First-principles data

r2SCAN+rVV10 predicts that AuSiNS (space group Pc) has an atomic volume of 15.7 Å³ per atom. DFT (r2SCAN) gives Th2Tl (space group I4/mcm) a magnetization M of 0.00 μB per atom. EAM (force field) predicts that ordered W<sub>0.5</sub>Mo<sub>0.5</sub> (space group Cmm2) (+1% biaxial strain in the (001) plane) has an atomic volume of 16.0 Å³ per atom. DFT (r2SCAN) predicts that the Zr-V-Rh compound Zr<sub>2</sub>V<sub>2</sub>Rh (space group I4/mmm) has a magnitude of e²qQ/h at the V site of 2.83 MHz, a highest V NQR frequency of 0.598 MHz, an electric field gradient V<sub>zz</sub> at Rh of -5.76 ×10²¹ V/m² and an EFG asymmetry parameter η at the Rh site of 0.41. DFT (r2SCAN) gives the Ca-Au-Ga compound Ca<sub>3</sub>Au<sub>8</sub>Ga<sub>3</sub> (space group C2/m) a density of states at the Fermi level with spin-orbit coupling of 0.32 per eV per atom. In the lab, PdSeS (PdS2 type) shows a band gap of 0.65 eV. HSE06 with spin-orbit coupling gives PdSeS (space group P2<sub>1</sub>2<sub>1</sub>2<sub>1</sub>) a spin splitting at the bottom of the conduction band with the HSE06 hybrid functional of 6 meV, an E<sub>g</sub> (HSE06+SOC) of 0.52 eV, a proportion of spin along one axis at the top of the valence band (HSE06 functional) of 55 %, a valence-band-edge spin splitting calculated with HSE06 of 0.000 meV, a HSE06 k-linear spin-splitting coefficient at the VBM of 0.07 eV Å and a HSE06+SOC band gap indirectness (E<sub>dir</sub> − E<sub>g</sub>) of 0.74 eV. PET-MAD-S 1.6 (machine-learned potential) gives the Ba-Sn-In compound Ba<sub>2</sub>SnIn (space group Cm) (-3% uniaxial strain along [100]) an atomic volume of 45.3 Å³ per atom. r2SCAN+rVV10 predicts that the barium silver scandium selenide BaAg<sub>2</sub>ScSe<sub>4</sub> (space group I222) has an average Bader volume of Ag of 21.5 Å³, an average Bader volume of Ba of 26.5 Å³, an average Bader volume of Sc of 12.0 Å³ and an average Bader volume of Se of 32.6 Å³. r2SCAN+rVV10 predicts that the tin selenide Sn<sub>5</sub>Se<sub>4</sub> (space group P2<sub>1</sub>/c) (at 300 K) has a cubic force at classical thermal amplitudes (% of harmonic) of 23, a percent 4-phonon contribution to τ⁻¹ of heat-carrying phonons of 17 and a percentage contribution of tunneling to thermal conductivity of 29. DFT (r2SCAN) predicts that the (01-12) surface of MgPtO3 (space group R3c) (remark: may be polar) has a surface energy σ of 1.66 J/m². DFT (r2SCAN) predicts that the Fe-Rh-Pt compound Fe<sub>2</sub>RhPt<sub>6</sub> (space group C2/m) has a magnetization M of 1.03 μB per atom. DFT (r2SCAN) gives the Ru-Ni-Cu-Al compound RuNiCu<sub>5</sub>Al (space group Pmm2) (at 4 GPa) an atomic volume of 11.7 Å³ per atom. r2SCAN+rVV10 predicts that the lanthanum gallium iodide LaGaI<sub>4</sub> (space group C2/m) has an I 5p orbital occupancy per atom of 5.2 and an occupied I 5p band centre relative to the VBM of -2.36 eV. DFT (r2SCAN) gives the Fe-Rh-Pt compound Fe<sub>2</sub>RhPt (space group Cmmm) a Fe 3d PDOS at E<sub>F</sub> (states/eV/Fe atom) of 0.59, a Rh 4d PDOS at E<sub>F</sub> (states/eV/Rh atom) of 0.41 and a Pt 5d PDOS at E<sub>F</sub> (states/eV/Pt atom) of 0.25. DFT (r2SCAN) predicts that Ca3SeF3 (space group R-3) has a CBM effective mass of 2.00 m₀. BLYP predicts that a (1 0 0)-oriented surface of Ca-Zn compound Ca<sub>2</sub>Zn<sub>3</sub> (space group Immm) (8.8 Å film) has a work function of 1.91 eV.